First-principles data

Mn3Ag2Cu5 [P4/mmm] was studied in MACE-MPA-0 (machine-learned potential), where its cell volume V (10 atoms) equals 140.2 Å³.

Within GGA-PBEsol, BaMgAu [P4/nmm] is found to have a conventional cell volume (Z = 2) of 172.7 Å³ and a volume per atom of 28.78 Å³.

GaAlN2 [Pm] was studied in MACE-MPA-0 (machine-learned potential), where its unit cell volume (16 atoms) equals 179.1 Å³ and its volume per atom equals 11.19 Å³.

Within r²SCAN, La4CrHfRu2O12 [P21/c] is found to have a volume of the conventional unit cell (Z = 2) of 510.0 Å³.

Within GGA-PBEsol, V8Ir [I4/mmm] is found to have a unit cell volume (Z = 2) of 233.3 Å³.

Within r²SCAN, Sr24CoIr7O48 [P-1] is found to have a unit cell volume of 1119 Å³ and a number of atoms in the cell of 80.

alpha-cristobalite SiO2 [P41212] was studied in GGA-PBEsol, where its unit cell volume (Z = 4) equals 179.2 Å³.

Within mBEEF, SnGe7Si4 [P3m1] (remark: doubtful: the cell isn't fully relaxed) is found to have a unit cell volume (Z = 1) of 272.8 Å³.

Within rev-vdW-DF2, Cd5ZnSe4Te2 [Cm] is found to have a unit-cell volume of 738.8 Å³ and a number of formula units Z of 2.

Within r²SCAN, NaTlAu2I4 [I222] is found to have a volume of the conventional unit cell of 607.6 Å³, a number of atoms in the cell of 16 and a volume per atom of 37.98 Å³.

Within r2SCANh, RbScO2 [P63/mmc] is found to have a volume of the unit cell of 116.3 Å³ and a number of formula units Z of 2.

Within r2SCAN+U, Mg4Fe7Cr(SO4)8F8 [P-1] is found to have a unit-cell volume (60 atoms) of 727.8 Å³.